compound; space group; system; functional; result
monoclinic Bi2 O2 Te1; C2/m; -; r2SCAN; calculated E_gap 0.97 eV
calcite-type FeBO3; -; transition: Néel; HSE06 fit to orders; "Néel temperature in the mean-field approximation from a fit to HSE06 energies of magnetic configurations 371 K; Curie–Weiss temperature Θ_CW from a spin-model fit to HSE06 energies of magnetic orders -405 K; magnon bandwidth W from a fit to HSE06 energies of magnetic configurations 39 meV; magnon speed from a fit to HSE06 energies of magnetic configurations 14.3 km/s"
rhombohedral Co5 Fe1 Ga2; R-3m; double counting: fixed, bands: r2scan, kelvin: 600; r2SCAN+DMFT at 600 K with a fixed double counting; "relative change in resistivity for a tenfold reduction in the assumed scattering rate 4 %; DMFT-calculated S²/ρ in the PM phase at 600 K 1.3 μW/(cm K²); paramagnetic-state electron thermal conductivity at 600 K from dynamical mean-field theory 8.9 W m⁻¹ K⁻¹"
orthorhombic Ag1 Ir1 Mo1 W1(100); Pmma; t_film = 8.9 Å; LDA; work function 5.22 eV